We ran r2SCAN+SOC on Cs2AgCuBr6 (I4/mmm) and found that its cell volume V (Z = 2) is 642.5 Å³ and its volume per atom is 32.13 Å³.